DFT results

- cesium sodium scandium chloride double perovskite (Fm-3m), +2% (001) biaxial strain, out-of-plane dimension fixed: DFT-HSE06 electron effective mass 2.91 m_e
- triclinic C₁₂H₁₂Na₂O₁₄Rb₂ (P-1): r2SCAN+rVV10 electron effective mass 15.00 m_e
- rhombohedral Tl₄MnSnF₁₂ (R-3m), biaxial ε∥ = -0.5%, (0001) plane: DFT-PBEsol (remark: doubtful) electron effective mass 7.89 m_e
- cubic LiIn₅O₈ (F-43m): DFT-r2SCAN electron effective mass 0.23 m_e
- Rb3PbMn2F9 (P-3m1): r2SCAN+U electron effective mass 2.00 m_e
- triclinic YBr₂Cl (P1): rev-vdW-DF2 (remark: doubtful) electron effective mass 1.78 m_e
- triclinic Cd₆Se₂TeS₃ (P1): GAM electron effective mass 0.09 m_e
- monoclinic FrLa(CO₃)₂ (C2/c): DFT-r2SCAN electron effective mass 2.50 m_e
- monoclinic KCaMnBr₅ (C2/c): r2SCAN+U+rVV10 electron effective mass 2.60 m_e
- PbCd3Te4 (Cm): r2SCAN+rVV10 electron effective mass 0.23 m_e
- tetragonal Tl₂SnBr₆ (I4/m): r2SCAN+rVV10 electron effective mass 0.49 m_e
- monoclinic TlBaVS₄ (P2₁/m): r2SCAN+rVV10 electron effective mass 1.80 m_e
- tetragonal ordered Hg₀.₂Mg₀.₈S (I-4), +3% strain applied along the [110] axis: DFT-HSE06 electron effective mass 0.28 m_e
- orthorhombic CuGeO3 (Pmma): r2SCAN+rVV10 electron effective mass 3.70 m_e
- orthorhombic silicon monotelluride (SiTe) (Cmc2₁): TASK (remark: doubtful) electron effective mass 0.54 m_e
- Sr2ScNbO6 (C2/m): DFT-r2SCAN electron effective mass 0.81 m_e